Calculated properties

LDA predicts that V$_2$W$_6$CN$_7$ in P3m1, No. 156 has a density of states within about 0.4 eV of the Fermi level of 0.439 states/eV per atom.

r²SCAN predicts that cesium gold silicide (Cs$_3$AuSi$_4$) in Pmmn, No. 59 has an electron mass (along c) of 0.36 m_e, an electron mass (along b) of 1.0 m_e and an electron mass (along a) of 1.0 m_e.

r²SCAN predicts that calcium platinum silicide (Ca$_2$Pt$_3$Si) in R-3m, No. 166 has a phonon energy below which half of the resistivity at 77 K lies of 10 meV.

PET-OMAD-S+D3(BJ) (machine-learned potential) gives BaSeSO$_6$ in R3, No. 146 (ε$_{biax}$ = +0.8% in the (0001) plane) a lowest optical phonon at the zone centre (negative if imaginary) of 27.91 cm⁻¹.